DFT-r2SCAN gives half-Heusler AsCdNa a cell volume (Z = 4) of 280.3 Å³.

DFT-HSE06 gives F₆HfHg₂ (space group C2/m) a cell volume (18 atoms) of 339.1 Å³.

DFT-PBEsol predicts that InN₃Sc₂ (space group P3̄m1) has a cell volume (6 atoms) of 69.58 Å³ and a volume per atom of 11.60 Å³.

DFT-HSE06 gives Sm2Hf2O7 (space group Fd-3m) a cell volume of 1185 Å³ and a number of atoms in the cell of 88.